Simulation summary

When monoclinic barium thorium uranium nitride (Ba$_{3}$Th$_{2}$UN$_{6}$) (C2/m) is calculated with DFT (r2SCAN), the theoretical band gap with SOC is 0.00 eV.